Calculated properties

InScB2P4 [I-42m] | r²SCAN | E_f: -0.27 eV atom⁻¹